At the r²SCAN level, Ca2LaPtO6 (P21/c) shows an ωp of 0.50 eV, an rms electron group velocity at EF of 0.71 ×10⁵ m/s, a ρλ of 156 ×10⁻¹⁶ Ω m², an ωp,min of 0.43 eV, a maximum plasma frequency of 0.53 eV and a resistivity × MFP along the best axis of 135 ×10⁻¹⁶ Ω m².